First-principles data

Compound  Space group  Case  Functional  Remark  net spin moment [μB/atom]
TiFe14Ga  Cmmm  -  DFT (r2SCAN)  -  2.13
Y2Ni4IrGa3  P-4m2  -  DFT (r2SCAN)  -  0.02
lithium strontium bismuth oxide LiSr₂Bi₂O₆  #4  -  DFT (r2SCAN)  -  0.00
TlMoCl5  P-1  -  r2SCAN+U+rVV10  -  0.29
Sr₂VInAl₂S₈  #111  -  DFT (r2SCAN)  -  0.14
KTiF₂BrCl  #139  -  DFT (PBEsol)  -  0.17
magnesium manganese nitride Mg₃MnN₃  #194  -  DFT (r2SCAN)  -  0.00
bismuth rhodium ruthenium oxide BiRhRuO₆  #7  -  r2SCAN+rVV10  the magnetic order is undecided  0.08
sodium uranium tin sulfide Na₂USnS₄  #10  -  DFT (r2SCAN)  -  0.00
LiMg2SbP  Cm  -  rev-vdW-DF2  -  0.00
Ge₂NiF₆  #147  -  rVV10  -  0.22
lithium copper oxide Li₃Cu₂O₄  #12  -  DFT (PBEsol)  -  0.10
Cs  #229  -  BLYP  -  0.00
CaNbO4  P21/c  -  hybrid DFT (HSE06)  -  0.00
V₆Fe₅Ru intermetallic  #71  -  DFT (r2SCAN)  -  0.40
Mn₅Fe₂Co₃ intermetallic  #123  (100) biaxial strain, ε = +2%  DFT (LDA)  -  1.83
KRu2O6  P-31m  -  DFT (r2SCAN)  -  0.00
titanium tantalum chromium carbide Ti₄TaCrC₄  #156  -  DFT (PBEsol)  -  0.01
lithium silver neptunium bromide LiAgNpBr₆  #163  -  r2SCAN+U  -  0.33
barium copper iridium oxide Ba₂CuIrO₆  #139  -  DFT (r2SCAN)  -  0.00
Gd₂Au₂In intermetallic  #127  -  DFT (PBEsol)  -  2.90
scandium chromium oxide ScCrO₄  #141  ferromagnetic  DFT (r2SCAN)  -  0.17
Co₃CuNi₄ intermetallic  #8  -  DFT (r2SCAN)  -  1.06
MgPd6Sb  Fm-3m  -  DFT (r2SCAN)  -  0.00